First-principles data

Calculations on monoclinic Br₂Cl₂U (space group C2/m, No. 12) with r²SCAN+rVV10 yield an electron m* (∥ b) of 4.0 m₀ and an electron mass parallel to the a-axis of 8.5 m₀. With HSE06 hybrid DFT, we obtain for monoclinic scandium niobium oxide ScNbO₄ (space group C2/m, No. 12) a softest optical mode frequency at q = 0 (negative if unstable) of 85.16 cm-1. With r2SCAN meta-GGA, we obtain for monoclinic AgO₄Se (space group C2/c, No. 15) a F_vib(50 K) of 67 meV per atom, a F_vib(100 K) of 64 meV per atom, a F_vib(200 K) of 51 meV per atom, a F_vib(298 K) of 30 meV per atom, a F_vib(600 K) of -69 meV per atom and a F_vib(1000 K) of -255 meV per atom. Calculations on monoclinic calcium lanthanum silver selenide CaLaAgSe₃ (space group P2₁/m, No. 11) with HSE06 hybrid DFT yield a calculated electronic band gap of 1.66 eV. With r2SCAN meta-GGA, we obtain for monoclinic Na₂O₁₀Sr₄ (space group C2/m, No. 12) an average volume per atom of 13.7 Å³/atom. Calculations on rhombohedral As₃B₅PSb (space group R3m, No. 160) with DFT (PBEsol) yield an E_form of 0.03 eV/atom. Calculations on monoclinic niobium sulfide NbS₄ (space group C2/c, No. 15) (600 K) with r²SCAN+rVV10 yield a frequency at 50% cumulative lattice thermal conductivity for 100 nm grains of 65 cm-1 and a frequency at 90% cumulative lattice thermal conductivity for 100 nm grains of 134 cm-1. Calculations on Cs2AmO4 (space group I4/mmm) with r2SCAN meta-GGA yield an electron effective mass m* of 4.20 m₀. With r²SCAN+U, we obtain for orthorhombic cesium vanadium fluoride Cs₂VF₆ (space group Cmcm, No. 63) a single-crystal elastic constant C11 of 54.2 GPa, a single-crystal elastic constant C12 of 22.9 GPa, a single-crystal elastic constant C13 of 16.6 GPa, a single-crystal elastic constant C22 of 37.3 GPa, a single-crystal elastic constant C23 of 17.3 GPa and a single-crystal elastic constant C33 of 41.8 GPa. With r2SCAN meta-GGA, we obtain for hexagonal titanium silicide Ti₅Si₃ (space group P6₃/mcm, No. 193) an absorption cross section per unit volume of a small sphere in water from 400 to 700 nm of 16 μm²/μm³ and an absorption cross section per unit volume of a small sphere in water from 700 to 1350 nm of 4.1 μm²/μm³. Calculations on cubic ZrB₁₂(111) on a fcc Au(111) substrate with r²SCAN+rVV10 yield a W_sep of 2.85 J/m², a minimum atom–atom distance between film and substrate of 2.16 angstrom and a contact potential difference Φ(ZrB₁₂) − Φ(Au) of 0.160 eV. With DFT (PBEsol), we obtain for a neutral vacancy on the Fe sublattice (VFe) in cubic iron molybdenum oxide FeMoO₄ (space group F-43m, No. 216) (24 atoms per supercell, pure elements as reference) an E_f of 1.15 eV. Calculations on monoclinic RhAg₂Ga₈ intermetallic (space group C2/m, No. 12) with r2SCAN meta-GGA yield a NN Rh–Ga separation of 2.47 angstrom, a Ga–Ga nearest-neighbor distance of 2.53 angstrom and a NN Ag–Ga separation of 2.62 angstrom. With r2SCAN meta-GGA, we obtain for tetragonal IrAuZn intermetallic (space group P4/nmm, No. 129) a calculated band gap in the presence of spin-orbit coupling of 0.00 eV. With r2SCAN meta-GGA, we obtain for CaTa2O6 (space group C2/m) (at 300 K) a phononic part of the thermal conductivity of 7.7 W/(m K), a lattice contribution to thermal conductivity in the isotopically pure limit of 7.7 W/(m K), a κ_L at 100 nm grain size of 5.2 W/(m K), a thermal diffusivity due to phonons of 3.4 mm²/s, a C_V of 2.27 MJ/(m³ K) and a heat-capacity-weighted anharmonic phonon linewidth as a percentage of frequency of 1.8. Calculations on orthorhombic SrCd₂Pt intermetallic (space group Cmcm, No. 63) with HSE06 hybrid DFT yield a calculated electronic band gap of 0.00 eV. Calculations on monoclinic AuBiOSe (space group P2₁, No. 4) with r2SCAN meta-GGA yield an average volume per atom of 22.6 Å³/atom. Calculations on tetragonal strontium ruthenium phosphide SrRu₂P₂ (space group I4/mmm, No. 139) with r2SCAN meta-GGA yield a bulk modulus K of 96 GPa. With r²SCAN+U+rVV10 shifted to the HSE06 gap, we obtain for K2CrCl4 (space group P4/mmm) a refractive index at 589 nm (E ⊥ c) of 1.65 and a c-axis refractive index at 589 nm of 1.60. With r2SCAN meta-GGA, we obtain for tetragonal vanadium germanide V₇Ge (space group I4/mmm, No. 139) a V–V nearest-neighbor distance of 2.55 angstrom and a NN V–Ge separation of 2.64 angstrom. In the lab, TaGe2 (C40, P6222) shows a band gap of 0 eV (a metal, no gap). With HSE06 hybrid DFT, we obtain for TaGe2 (space group I4/mmm) a calculated electronic band gap of 0.00 eV. With r2SCAN meta-GGA, we obtain for monoclinic niobium oxide NbO₂ (space group P2₁/c, No. 14) (remark: without LO-TO splitting) a highest phonon wavenumber at q = 0 (without LO–TO splitting) of 769 cm-1. Calculations on LiBeP (space group P4/nmm) with r²SCAN with HSE06 band edges yield a p-type doping limit above the VBM of -0.72 eV and an n-type Fermi-level limit below the conduction band edge of 0.33 eV. With r²SCAN+rVV10 with HSE06 band edges, we obtain for 1L-ZrSeS/1L-MoSeTe (remark: unreliable, as it has next to no gap; this method failed a lab check: barrier for holes) a band offset VBM(MoSeTe) − VBM(ZrSeS) of 1.11 eV. With r2SCAN meta-GGA, we obtain for tetragonal Mg₃RhPt₂ intermetallic (space group P4/mmm, No. 123) a N(E_F) including spin-orbit coupling of 0.25 per eV per atom and an E_coh (SOC) of 4.19 eV/atom. Calculations on glassy Co₆₂B₃₃Fe₅ with r2SCAN meta-GGA (remark: a learned potential made the glass) yield a mass density of 7.920 g/cm³, a ⟨CN⟩ of 11.845, an average distance between bonded atoms of 2.335 angstrom and a formation energy relative to the pure elements of -0.031 eV/atom. Calculations on tetragonal Cu₄Ge₃SiSr₂ (space group P-4m2, No. 115) with r2SCAN meta-GGA yield a Sr-site V_zz of 1.95 ×10²¹ V/m², a η of the EFG at Sr of 0.17, a magnitude of e²qQ/h at the Sr site of 14.4 MHz, a highest Sr NQR frequency of 2.39 MHz, a Si-site V_zz of -4.41 ×10²¹ V/m² and a η of the EFG at Si of 0.00. Calculations on rhombohedral COSc₂ (space group R-3m, No. 166) with r2SCAN meta-GGA yield an average partial charge on scandium by Bader partitioning of 1.81 e, an average partial charge on carbon by Bader partitioning of -2.12 e and an average partial charge on oxygen by Bader partitioning of -1.49 e. With r2SCAN meta-GGA, we obtain for ZnIn5S8 (space group F-43m) an E_form of -0.74 eV/atom. With HSE06 hybrid DFT, we obtain for Mg on Cu's site in Cu2GaAlO4 (space group P-3m1) a trap level E_t − E_v (+/0) of 2.43 eV and a trap depth E_c − E_t (+/0) of 0.46 eV. Calculations on PS2 (space group P42nm) with HSEsol yield a calculated minimum vertical band gap of 1.037 eV. With r2SCAN meta-GGA, we obtain for orthorhombic hafnium rhodium silicide Hf₃RhSi₃ (space group Cmcm, No. 63) a free-carrier plasma energy without interband screening of 2.79 eV, a lowest unscreened intraband plasma energy over electric-field directions of 2.13 eV, a lowest bulk plasmon energy of 19.25 eV, a solar absorptance α_s (opaque) of 45 %, a daylight transmission at 10 nm thickness of 26 % and a hyperbolic bandwidth of 0.00 eV.